Computed values

With hybrid DFT (HSE06), we obtain for Na2LiSe3 [Cm] a calculated bandgap energy of 2.0 eV.

With hybrid DFT (HSE06), we obtain for KGa3 [I-4m2] a calculated bandgap energy of 0.6 eV.